## cadmium niobium oxide (CdNb2O6) (space group #12)
r2SCAN results
maximum first-shell Cd–neighbour separation r_max: 2.389 angstrom